Computed values

compound, space group, theory, energy separation ΔE to the next valence band [eV]
C16H22Cl2N2O6PdS2, P-1, r2SCAN+rVV10, 0.04